Computed values

Q: What does r²SCAN+rVV10 with HSE06 band edges give for YScO<sub>3</sub>(100) [Pnma] with a Nb<sub>3</sub>B<sub>2</sub>(110) [P4/mbm] overlayer (remark: this method failed a lab check: a barrier's change between two metals on one substrate)?
A: The n-type barrier height is 1.93 eV and the p-type barrier height is 4.38 eV.

Task: estimate the HSE06 result for barium bismuth magnesium oxide (Ba<sub>4</sub>Bi<sub>3</sub>MgO<sub>12</sub>) in Im-3m, no. 229.
Answer: calculated band-gap energy 0.00 eV

Task: estimate the PET-OMat-S (machine-learned potential) result for RbSbTe<sub>2</sub> in R-3m, no. 166.
Answer: softest optical mode frequency at q = 0 (negative if unstable) 52.39 1/cm

Task: estimate the r²SCAN+rVV10 result for Sc<sub>3</sub>BSe<sub>6</sub> in C2/m, no. 12.
Answer: mass density 4.42 g/cm^3, energy above the lowest-energy combination of other phases 42 meV per atom and cohesive energy per atom 5.01 eV per atom

Q: What does r²SCAN+rVV10 give for hafnium zinc phosphide (HfZnP) in P2<sub>1</sub>/m, no. 11?
A: The formation energy per atom is -0.88 eV per atom.

Q: What does r²SCAN+U give for strontium lanthanum molybdenum oxide (Sr<sub>2</sub>LaMoO<sub>6</sub>) in C2/m, no. 12?
A: The energy above the convex hull is 56 meV per atom and the mass density is 5.59 g/cm^3.

Q: What does r²SCAN give for SrRhPtGa2 in P4/nmm?
A: The average partial charge on strontium by Bader partitioning is 1.42 e, the average partial charge on rhodium by Bader partitioning is -0.81 e, the average partial charge on platinum by Bader partitioning is -1.42 e and the average partial charge on gallium by Bader partitioning is 0.40 e.

Task: estimate the PET-OMAD-S+D3(BJ) (machine-learned potential) result for 2H delafossite AgAlO<sub>2</sub> (+1.5% uniaxial strain along [1-100]).
Answer: elastic strain energy 2.036 meV per atom and stress along the uniaxial loading direction (positive for tension) 4.047 GPa

Task: estimate the r²SCAN result for the Ca-Y compound Ca<sub>3</sub>Y<sub>5</sub> in P4/mmm, no. 123.
Answer: orbital-resolved DOS at E<sub>F</sub> for Ca 3d (eV⁻¹ per Ca atom) 0.36 and orbital-resolved DOS at E<sub>F</sub> for Y 4d (eV⁻¹ per Y atom) 0.51

Q: What does r²SCAN give for the N<sub>O</sub>–Al<sub>Si</sub> complex in hafnon (HfSiO<sub>4</sub>) (remark: the host may rearrange around Al_Si–N_O(+2))?
A: The metastable double donor level (2+/1+) above E<sub>v</sub> is 1.96 eV.

Task: estimate the r²SCAN+rVV10 result for CsKAu2Te2 in P-3m1.
Answer: orbital-resolved DOS at E<sub>F</sub> for Au 5d (eV⁻¹ per Au atom) 0.015, orbital-resolved DOS at E<sub>F</sub> for Te 5s (eV⁻¹ per Te atom) 0.00 and orbital-resolved DOS at E<sub>F</sub> for Te 5p (eV⁻¹ per Te atom) 0.038

Task: estimate the r²SCAN result for CaPdIn5 in P4/mmm.
Answer: shear modulus of elasticity 26.8 GPa, Young's modulus of elasticity 69.6 GPa, Poisson ratio (ν) 0.30, mass density 7.19 g/cm^3, hydrostatic bulk modulus 57.3 GPa and universal anisotropy index (5G_V/G<sub>R</sub> + K<sub>V</sub>/K<sub>R</sub> − 6) 0.19

Task: estimate the r²SCAN+rVV10 result for a La<sub>4</sub>Ti<sub>3</sub>O<sub>12</sub>(0001) [R-3]/MoSe<sub>2</sub>(0001) [P6<sub>3</sub>/mmc] stack.
Answer: W<sub>sep</sub> 0.494 J/m², shortest distance across the interface 3.24 Å and interface dipole -0.200 eV

Task: estimate the r²SCAN+U+rVV10 result for rubidium sodium manganese bromide (Rb<sub>3</sub>Na<sub>3</sub>MnBr<sub>8</sub>) in R-3m, no. 166.
Answer: effective hole mass parallel to the ab plane 4.6 m₀ and hole effective mass along c 19 m₀

Q: What does HSE06 give for sodalite-type Sr<sub>4</sub>Al<sub>6</sub>O<sub>12</sub>Se?
A: The high-frequency dielectric constant is 2.67, the real part of the refractive index is 1.63, the birefringence is 0.000, the normal-incidence reflectivity from ε<sub>∞</sub> is 0.058 and the optical polarizability is 34.6 Å³ per formula unit.

Task: estimate the r²SCAN result for the Sr-Mg-Rh compound SrMgRh in Pnma, no. 62.
Answer: unscreened Drude plasma energy 3.10 eV, lowest unscreened intraband plasma energy over electric-field directions 2.83 eV, lowest bulk plasmon energy 6.83 eV, plasmonic quality factor −ε<sub>1</sub>/ε<sub>2</sub> at 633 nm 0.17, solar absorptivity of the opaque material 42 % and daylight transmittance of a 10 nm film 28 %

Task: estimate the strained cells' stresses (r²SCAN+rVV10) result for Cu<sub>2</sub>SiSe<sub>3</sub> in Cc, no. 9.
Answer: longitudinal modulus C<sub>L</sub> as entered in AMSET 117 GPa

Task: estimate the r²SCAN result for the Ce-Mg-Cu compound CeMgCu<sub>2</sub> in P6<sub>3</sub>/mmc, no. 194.
Answer: V<sub>zz</sub>(Mg) 2.32 ×10²¹ V/m², Mg NQCC (absolute value) 11.2 MHz, highest Mg NQR frequency 3.35 MHz and V<sub>zz</sub>(Cu) 1.73 ×10²¹ V/m²

Task: estimate the r²SCAN shifted to the HSE06 gap result for NiTeS in Pmn2<sub>1</sub>, no. 31.
Answer: calculated absorption edge offset above E<sub>g</sub> 0.06 eV, energy at which direct absorption first reaches 10 per micrometre 0.92 eV, coefficient of direct absorption for 589 nm light 66 per μm and ideal solar cell efficiency η (thickness L = 0.5 μm, direct absorption) 23.8 %

Q: What does r²SCAN give for the La-Rh-Sn compound LaRh<sub>2</sub>Sn<sub>2</sub> in I4/mmm, no. 139?
A: The calculated band-gap energy is 0.00 eV.

Task: estimate the r²SCAN result for the (011) face of Pd-Tl compound Pd<sub>5</sub>Tl<sub>3</sub> in Pmma, no. 51.
Answer: surface formation energy 0.92 J/m²

Q: What does r²SCAN give for lanthanum rhodium oxide (La<sub>4</sub>Rh<sub>6</sub>O<sub>19</sub>) in I23, no. 197?
A: The intraband plasma frequency is 0.43 eV, the Fermi velocity v<sub>F</sub> (rms) is 0.65 ×10⁵ m/s, the interconnect figure of merit ρλ is 193 ×10⁻¹⁶ Ω m² and the spin polarisation of the current is -98 %.

Q: What does MACE-MPA-0 (machine-learned potential) give for Ir4HgAl3 in P4/mmm (remark: doubtful: it relaxed to a cell whose proportions differ from the given one's by over 8%; without LO-TO splitting)?
A: The ω<sub>max</sub>(Γ) is 336 1/cm.

Task: estimate the HSE06 with spin–orbit coupling result for LiBeAs in P4/nmm.
Answer: intrinsic carrier concentration at 900 K 5.5e+15 cm^-3

Q: What does r²SCAN give for the Cr-Ni-Rh compound Cr<sub>2</sub>NiRh<sub>6</sub> in Fmmm, no. 69?
A: The cell volume per atom is 13.2 A^3/atom.

Task: estimate the r²SCAN+U+rVV10 result for CoInF7 in P4/nmm.
Answer: mass density 4.62 g/cm^3 and energy above the lowest-energy combination of other phases 120 meV per atom

Task: estimate the r²SCAN result for the Sc-Pd-Au compound ScPd<sub>6</sub>Au in P4/mmm, no. 123.
Answer: formation energy per atom -0.47 eV per atom

Task: estimate the r²SCAN result for the (01-18) face of Cs-Au-Zn compound Cs<sub>2</sub>Au<sub>3</sub>Zn<sub>3</sub> in R-3m, no. 166.
Answer: surface formation energy 0.43 J/m²

Task: estimate the r²SCAN+rVV10 result for GeAsP in C2, no. 5.
Answer: calculated band-gap energy 1.67 eV

Task: estimate the r²SCAN+rVV10 shifted to the HSE06 gap result for C<sub>11</sub>H<sub>21</sub>AuCl<sub>4</sub>N<sub>2</sub> in Cmc2<sub>1</sub>, no. 36.
Answer: calculated absorption edge offset above E<sub>g</sub> 0.22 eV, energy at which direct absorption first reaches 10 per micrometre 2.92 eV, coefficient of direct absorption for 589 nm light 0.00 per μm and ideal solar cell efficiency η (thickness L = 0.5 μm, direct absorption) 8.1 %

Q: What does r²SCAN give for the (0001) face of Ti-Co-Ni compound Ti<sub>2</sub>Co<sub>3</sub>Ni<sub>3</sub> in P6<sub>3</sub>/mmc, no. 194 (slab: large)?
A: The adsorption energy E<sub>ads</sub> of H at the r2SCAN level is -0.87 eV, the adsorption energy E<sub>ads</sub> of N at the r2SCAN level is -1.14 eV and the r²SCAN adsorption energy difference ΔE_H* − ΔE_N* is 0.27 eV.

Task: estimate the r²SCAN+rVV10 result for YAtCl<sub>2</sub> in C2/m, no. 12.
Answer: energy above the convex hull 25 meV per atom, mass density 4.36 g/cm^3 and formation enthalpy with spin-orbit coupling -2.171 eV per atom